Calculated properties

Compound & Symmetry & Functional & E$_{f}$ (5 nm NP, from slabs relaxed by MLIP, not DFT) [eV atom⁻¹] \\
\hline
cubic Os$_{2}$HfSc & #225 & r2SCAN, with faces that a learned potential relaxed and DFT didn't & -0.228 \\